## Zr2NiPdSn2 (Pm, #6)
DFT-HSE06 results
calculated band gap: 0.41 eV

## Sr5CaAl2O8F2 (Fmm2, #42), point defect V_Sr, 8d (0.17, 0, 0.34), at the defect's most favourable chemical potentials
r2SCAN with HSE06 band edges results
remark: further charges may be stable
E_form at the VBM (q = +4): 4.38 eV
E_form at the VBM (q = +2): 3.79 eV
E_form at the VBM (q = 0): 3.69 eV
E_form at the VBM (q = -1): 3.71 eV
E_form at the VBM (q = -2): 5.24 eV

## Sc5RuCu4 (P4/mmm)
DFT-r2SCAN results
remark: metallic, and in good metals electrons carry most of the heat
bulk modulus divided by modulus of rigidity: 2.22
longitudinal sound velocity v_L: 5.40 km s⁻¹
shear wave velocity: 2.87 km s⁻¹
mean acoustic wave velocity: 3.21 km s⁻¹
T_D: 372 K
minimum lattice thermal conductivity: 0.94 W/m-K

## AgMoO2(PO4) (P21/c), Ag vacancy, site 4e at 0.08 0.21 0.13
r2SCAN with HSE06 band edges results
remark: further charges may be stable
ZPL (e⁻ capture at q = 0): 2.48 eV
reorganisation energy λ for electron capture by a centre of charge 0: 0.82 eV
average phonon energy ⟨ħω⟩ for electron trapping at a defect of charge 0: 63 meV
classical barrier for nonradiative electron capture in the 0 charge state: 0.84 eV
emission maximum assuming radiative electron capture by a center of charge 0: 1.66 eV
emission bandwidth at 300 K for electron capture by a center of charge 0: 0.58 eV

## cubic CdS(110) on top of Ag3PO4(110)
r2SCAN+rVV10 results
work of separation (WoS): 0.92 J/m2
shortest nearest-neighbor distance across the interface: 2.19 Å
interfacial dipole energy: -0.09 eV

## RbSr2SbCl8 (P2/m, #10)
r2SCAN+rVV10 results
occupied Cl 3p band centre relative to the VBM: -1.93 eV

## K2ScUS4 (P2/m, #10)
DFT-r2SCAN results
magnetic moment at the Sc site: 0.11 μB
magnetic moment at the U site: 2.44 μB

## Ba2UAs3 (C2/m, #12)
r2SCAN+rVV10 results
U–As nearest-neighbor distance: 2.88 Å
Ba–As nearest-neighbor distance: 3.17 Å

## hexagonal diamond Si (P63/mmc, #194), [11-20], [0001] shear strain component = +2.25%
sX-LDA results
calculated minimum direct band gap: 1.250 eV
harmonic mean of the directional hole effective masses: 0.259 mₑ
expt.: unstrained Si (phase not stated): smallest direct gap 3.4 eV (4.2 K, at the Γ point), hole mass 0.56 m_e (4.2 K)

## Tl2SiSe3 (P-1, #2), holes
HSE06+SOC results
thermopower at 900 K for a doping level of 1e+18 cm⁻³: 694 μV/K
thermopower at 900 K for a doping level of 1e+19 cm⁻³: 496 μV/K
thermopower at 900 K for a doping level of 1e+20 cm⁻³: 300 μV/K
thermopower at 900 K for a doping level of 1e+21 cm⁻³: 123 μV/K

## La2PtCu3Ge4 (P-4m2, #115)
DFT-r2SCAN results
Cu–Ge nearest-neighbor distance: 2.44 Å
Pt–Ge nearest-neighbor distance: 2.52 Å
La–Ge nearest-neighbor distance: 3.26 Å

## Sr3Sc2O7 (I4/mmm)
DFT-PBEsol results
K_0: 115 GPa

## Li3PrSb2 (P-3m1, #164), 121Sb Mössbauer parameters
DFT-r2SCAN results
Sb IS vs. InSb: 1.56 mm/s
Sb quadrupole interaction eQV_zz: -0.43 mm/s
principal EFG component V_zz at the Sb site: 0.99 ×10²¹ V/m²
(V_xx − V_yy)/V_zz at the Sb site: 0.00

## YTiNO2 (I212121, #24)
PBEsol+DMFT results
largest persistent d-electron local moment in the paramagnet: 0.011 μB
largest instantaneous d-shell magnetic moment: 1.258 μB

## KNaHfS3 (C2/m, #12)
DFT-r2SCAN results
atomisation energy per atom including spin-orbit effects: 4.51 eV per atom

## TaMo2W3Al2 (C2, #5)
EAM (force field) results
cell volume per atom: 16.9 Å³ per atom

## Bi2Hg3S2Cl8 (C2/m, #12)
r2SCAN+rVV10 results
hole effective mass at 15° from the normal to the bc plane: 1.2 mₑ
hole effective mass along [010]: 3.4 mₑ
hole eff. mass (15° from c): 5.0 mₑ

## Gd3CI3 (P21/m, #11), (100) surface, terminated by 2 I, with Gd beneath, from the bulk band edges
r2SCAN+rVV10 results
surface electron affinity: 3.09 eV

## V4C (I41/amd, #141)
r2SCAN+DMFT at 600 K with a fixed double counting results
minimum of the magnetic-ion character at the VBM and at the CBM (DMFT, 0 if gapless or if the gap is set by a wide band): 0.00 %

## SrMg5Ge3 (P63/mmc, #194)
DFT-r2SCAN results
cell volume per atom: 25.6 Å³ per atom

## K2MgO2 (Ibam, #72)
r2SCAN shifted to the HSE06 gap results
long-wavelength refractive index: 1.64
ion-clamped dielectric constant: 2.70
real refractive index (589 nm): 1.67
birefringence in the long-wavelength limit: 0.021
birefringence Δn at 589 nm: 0.024
Abbe coefficient: 35

## amorphous Sc0.9Ta0.1O1.37N0.15 on monolayer WSe2
r2SCAN with hybrid band edges results
remark: a learned potential made the glass; this method failed its lab check
conduction band offset (barrier for electrons): 1.68 eV
valence band offset (barrier for holes): 1.401 eV

## CdGa2GeO6 (P-3m1, #164)
rVV10 results
remark: without LO-TO splitting
ω_max(Γ): 733 cm-1

## Mn2Hg2SeTe3 (Cm), on the lattice of Zn2Hg2SeTe3
PBEsol+DMFT results
largest persistent d-electron local moment in the paramagnet: 4.346 μB
largest instantaneous d-shell magnetic moment: 4.399 μB